Computed values

[r2SCAN+rVV10] ClOF (Cc): magnetic moment = 0.00 μB/formula unit
[revPBE] rhombohedral Fe3 In1 O6 (#146) (remark: another spin order may be lower): magnetic moment = 5.0 μB/formula unit
[B3LYP] LaIn7Ga24O48 (Cm): magnetic moment = 0.00 μB/formula unit
[r2SCAN] SrV2P2O10 (Fdd2): magnetic moment = 2.00 μB/formula unit
[r2SCAN+rVV10] orthorhombic La2 Te4 V1 (#62): magnetic moment = 0.00 μB/formula unit
[HSE06] CoC2N2S2 (P-1): magnetic moment = 0.00 μB/formula unit
[PBE] K4MoPtF12 (R-3m) (remark: another spin order may be lower): magnetic moment = 2.00 μB/formula unit
[r2SCAN] tetragonal Co1 F5 Tl2 (#123): magnetic moment = 0.00 μB/formula unit